First-principles data

* Ba3CoPu2O9 (No. 164): r2SCAN+U sizes of spin moments (with spin-orbit coupling, Co) 2.56 μB, sizes of spin moments (with spin-orbit coupling, Pu) 2.64 μB
* Hf3V2Ge3 (No. 193): DFT (r2SCAN) sizes of spin moments (with spin-orbit coupling, V) 1.33 μB
* FrAcMnSe3 (Cmcm): r2SCAN+rVV10 sizes of spin moments (with spin-orbit coupling, Mn) 4.21 μB
* Pu2SeF4 (No. 166): DFT (r2SCAN) sizes of spin moments (with spin-orbit coupling, Pu) 4.29 μB, net spin moment (with spin-orbit coupling) 9.69 μB per formula unit
* Hf2Ti3Cu2 (No. 160): DFT (r2SCAN) sizes of spin moments (with spin-orbit coupling, Hf) 0.15 μB
* Ra2PuSnO6 (No. 225): DFT (r2SCAN) sizes of spin moments (with spin-orbit coupling, Pu) 3.36 μB
* NaAmIrH6 (No. 216): DFT (r2SCAN) sizes of spin moments (with spin-orbit coupling, Am) 6.07 μB, net spin moment (with spin-orbit coupling) 6.86 μB per formula unit
* Cm5Ru2O12 (No. 12): DFT (r2SCAN) sizes of spin moments (with spin-orbit coupling, Cm) 6.16 μB, sizes of spin moments (with spin-orbit coupling, Ru) 1.27 μB
* Mn2NiIr9 (No. 123): DFT (r2SCAN) sizes of spin moments (with spin-orbit coupling, Mn) 3.36 μB, sizes of spin moments (with spin-orbit coupling, Ni) 0.88 μB
* La2NiPt4As3 (No. 115): DFT (r2SCAN) sizes of spin moments (with spin-orbit coupling, Ni) 0.58 μB
* huntite-type YbAl3(BO3)4: DFT (r2SCAN) sizes of spin moments (with spin-orbit coupling, Yb) 0.86 μB, net spin moment (with spin-orbit coupling) 0.91 μB per formula unit
* Ti3Sb (No. 221): DFT (r2SCAN) sizes of spin moments (with spin-orbit coupling, Ti) 0.54 μB
* Ca2MnIr3Ge4 (P-4m2): DFT (r2SCAN) sizes of spin moments (with spin-orbit coupling, Mn) 3.60 μB
* FePtSe4 (No. 12): r2SCAN+rVV10 sizes of spin moments (with spin-orbit coupling, Fe) 2.11 μB
* NaPuAs2O7 (No. 1): DFT (r2SCAN) sizes of spin moments (with spin-orbit coupling, Pu) 2.36 μB
* NiRh2Te4 (C2/m): DFT (r2SCAN) sizes of spin moments (with spin-orbit coupling, Ni) 0.53 μB
* Tl2Cu2AuBr6 (No. 2): r2SCAN+rVV10 sizes of spin moments (with spin-orbit coupling, Au) 0.24 μB
* MnPa6Cl15 (No. 42): r2SCAN+U+rVV10 sizes of spin moments (with spin-orbit coupling, Mn) 0.98 μB, net spin moment (with spin-orbit coupling) 1.92 μB per formula unit
* MnIrSi (No. 189): DFT (r2SCAN) sizes of spin moments (with spin-orbit coupling, Mn) 3.77 μB, sizes of spin moments (with spin-orbit coupling, Ir) 0.20 μB, net spin moment (with spin-orbit coupling) 3.92 μB per formula unit
* VPd9Sb2 (P4/mmm): DFT (r2SCAN) sizes of spin moments (with spin-orbit coupling, V) 1.91 μB
* elpasolite Cs2NaPuCl6: r2SCAN+U sizes of spin moments (with spin-orbit coupling, Pu) 4.53 μB, net spin moment (with spin-orbit coupling) 4.85 μB per formula unit
* PuC10O2N2H10Cl4 (No. 2): r2SCAN+rVV10 sizes of spin moments (with spin-orbit coupling, Pu) 1.48 μB, net spin moment (with spin-orbit coupling) 1.85 μB per formula unit
* Na2Np2HfS6 (No. 12): DFT (r2SCAN) sizes of spin moments (with spin-orbit coupling, Np) 3.47 μB, net spin moment (with spin-orbit coupling) 7.75 μB per formula unit
* LiPbRu2O8 (No. 12): DFT (r2SCAN) sizes of spin moments (with spin-orbit coupling, Ru) 0.58 μB, sizes of spin moments (with spin-orbit coupling, O) 0.12 μB, net spin moment (with spin-orbit coupling) 2.98 μB per formula unit
* NaFeUN3 (P21/m): DFT (r2SCAN) sizes of spin moments (with spin-orbit coupling, Fe) 2.22 μB, sizes of spin moments (with spin-orbit coupling, U) 0.88 μB
* Ce3Ru4Sn13 (Pm-3n): DFT (r2SCAN) sizes of spin moments (with spin-orbit coupling, Ce) 0.92 μB
* Hf3CoGa3Ge2 (No. 189): DFT (r2SCAN) sizes of spin moments (with spin-orbit coupling, Co) 1.01 μB, net spin moment (with spin-orbit coupling) 1.37 μB per formula unit
* EuSb2O6 (No. 162): DFT (r2SCAN) sizes of spin moments (with spin-orbit coupling, Eu) 6.60 μB
* BaCaBi (No. 129): r2SCAN+rVV10 sizes of spin moments (with spin-orbit coupling, Ba) 0.15 μB, sizes of spin moments (with spin-orbit coupling, Ca) 0.20 μB, net spin moment (with spin-orbit coupling) 0.97 μB per formula unit
* K2AgSnF8 (No. 2): DFT (r2SCAN) sizes of spin moments (with spin-orbit coupling, Ag) 0.53 μB
* Pd8PtAu3 (No. 2): DFT (r2SCAN) sizes of spin moments (with spin-orbit coupling, Pd) 0.00 μB, sizes of spin moments (with spin-orbit coupling, Pt) 0.00 μB, net spin moment (with spin-orbit coupling) 0.00 μB per formula unit
* FeIrB (No. 43): DFT (r2SCAN) sizes of spin moments (with spin-orbit coupling, Fe) 2.89 μB, net spin moment (with spin-orbit coupling) 2.89 μB per formula unit